At the DFT (r2SCAN) level, C migration by the interstitial mechanism in Y3Al5O12 (garnet, charge -2) (remark: this method missed its lab check) shows a migration energy barrier for 3D percolation of 1.34 eV.
At the hybrid DFT (HSE06) level, interstitial Al (Al<sub>i</sub>) diffusion in cubic InP (F-43m) (zinc-blende, charge state +3) shows a migration energy (E<sub>m</sub>) for three-dimensional transport of 1.69 eV.
At the DFT (r2SCAN) level, diffusion of the Pd<sub>Au</sub>-v<sub>Au</sub> complex in cubic Au (Fm-3m) (fcc) shows a migration energy (E<sub>m</sub>) for three-dimensional transport of 0.96 eV, a highest TS energy among impurity hops of 0.96 eV, an E<sub>a</sub> for diffusion of 1.43 eV, a vacancy formation energy (VFE) of 0.46 eV and a solute–vacancy pair binding energy (negative = repulsive) of -0.01 eV. Experimentally, Au (Fm-3m) has an activation energy of diffusion of 2.02 eV (for Pd, at 0.73-0.95 of melting point).
At the RPA+ on HSE06's orbitals level, Ti migration by the interstitial mechanism in ZnS (zinc-blende, charge +2, unpaired electrons: 2) (remark: this method missed its lab check) shows a migration energy barrier for 3D percolation of 1.24 eV.
At the RPA+ on HSE06's orbitals level, interstitial H (H<sub>i</sub>) diffusion in CaF<sub>2</sub> (fluorite-type, charge state +1) (remark: this method missed its lab check) shows a migration energy barrier for 3D percolation of 0.45 eV.
According to RPA+ on HSE06's orbitals, interstitial N (N<sub>i</sub>) diffusion in SiC (3C, charge state +1, unpaired electrons: 2) (remark: If the spin changes on the way, to 0 unpaired electrons, the barrier in r2SCAN could be as low as 1.42 eV; If the spin changes on the way, to 0 unpaired electrons, the barrier in HSE06 could be as low as 1.19 eV; this method missed its lab check) has a migration energy barrier for 3D percolation of 2.71 eV.
At the DFT (r2SCAN) level, Pd migration by the interstitial mechanism in SiGe (ordered zinc-blende, charge 0) shows a migration energy barrier for 3D percolation of 0.32 eV.
At the CCSD(T) embedded in RPA+ level, Li migration by the interstitial mechanism in C (diamond-cubic, charge +1) shows a migration energy barrier for 3D percolation of 1.94 eV.
At the hybrid DFT (HSE06) level, interstitial He (He<sub>i</sub>) diffusion in Si<sub>2</sub>N<sub>2</sub>O (orthorhombic, charge state 0) (remark: this method missed its lab check) shows an E<sub>m</sub> along [0 0 1] of 0.23 eV.
At the hybrid DFT (HSE06) level, interstitial Ti (Ti<sub>i</sub>) diffusion in HfSiO<sub>4</sub> (zircon-type, charge state +2, unpaired electrons: 2) (remark: this method missed its lab check) shows an E<sub>m</sub> along [0 0 1] of 0.33 eV.
At the hybrid DFT (HSE06) level, interstitial S (S<sub>i</sub>) diffusion in monoclinic Al<sub>2</sub>O<sub>3</sub> (C2/m) (θ-phase, charge state 0) shows an E<sub>m</sub> along [0 1 0] of 0.02 eV.
According to r²SCAN on a learned potential's paths, Al migration by the vacancy mechanism in Ti2AlC MAX phase (P63/mmc) (path: the easiest) has an E<sub>m</sub> of 0.91 eV.
At the RPA+ on r²SCAN's orbitals level, O migration by the vacancy mechanism in SrTiO3 (tetragonal, charge +2) (remark: not checked against measurements) shows a hopping barrier ΔE<sub>m</sub> for the shortest site-to-site jump (2.77 Å) of 0.55 eV.
According to DFT (r2SCAN), interstitial N (N<sub>i</sub>) diffusion in cubic NiSi<sub>2</sub> (Fm-3m) (fluorite-type) (remark: The final single points moved r2SCAN's barrier by +0.14 eV, so it depends on the k-points, or on which electronic state a run finds) has a migration energy (E<sub>m</sub>) for three-dimensional transport of 0.43 eV.
According to hybrid DFT (HSE06), diffusion of the La<sub>Sc</sub>-v<sub>Sc</sub> complex in cubic Sc<sub>2</sub>O<sub>3</sub> (Ia-3) (bixbyite, charge state -3) has a migration energy (E<sub>m</sub>) for three-dimensional transport of 2.95 eV.
According to hybrid DFT (HSE06), Br migration by the interstitial mechanism in TiO2 (P42/mnm) (rutile, charge -1) (remark: In r2SCAN another form that isn't compact lies up to 0.2 eV below the one that the barrier counts from; The lowest form's or the saddle's largest moves, in the smaller cell and then in HSE06, add up to over 0.8 Å, so HSE06's value is less sure) has a migration energy (E<sub>m</sub>) for three-dimensional transport of 1.26 eV.